DFT results

- Rb4OBr2 in I4/mmm, conduction electrons: HSE06+SOC thermopower S with 1e+18 carriers/cm³ at 600 K -468 μV K⁻¹, thermopower S with 1e+19 carriers/cm³ at 600 K -274 μV K⁻¹, thermopower S with 1e+20 carriers/cm³ at 600 K -107 μV K⁻¹
- La2O2(O2) in C2/m, valence-band holes: r2SCAN+SOC thermopower S with 1e+18 carriers/cm³ at 900 K 848 μV K⁻¹, thermopower S with 1e+19 carriers/cm³ at 900 K 650 μV K⁻¹, thermopower S with 1e+20 carriers/cm³ at 900 K 452 μV K⁻¹, thermopower S with 1e+21 carriers/cm³ at 900 K 257 μV K⁻¹